Simulation summary

compound, space group, theory, result
IrPtTiMg, F-43m, HSE06, unit cell volume (Z = 4) 239.8 Å³
Rh3Cu, P4/mmm, PET-OMat-S (machine-learned potential), cell volume V (Z = 1) 54.31 Å³
diamond-cubic Ge, Fd-3m, PET-OMat-S (machine-learned potential), conventional cell volume 191.9 Å³; number of atoms in the cell 8; volume per atom 23.99 Å³
Sn4GaIn3Pd4, P-43m, HSE06, cell volume 259.0 Å³; number of formula units Z 1
Nb14S5, Pnma, r2SCAN, unit-cell volume (76 atoms) 1250 Å³
VCrCo2O6, C2, PBE+U, volume of the unit cell (Z = 4) 409.6 Å³; volume per atom 10.24 Å³
Mg2CdH6, Fm-3m, PET-OMat-S (machine-learned potential), cell volume 343.5 Å³; number of formula units Z 4; volume per atom 9.542 Å³
InClBr2, P1, rVV10, volume of the unit cell 241.5 Å³; number of atoms in the cell 8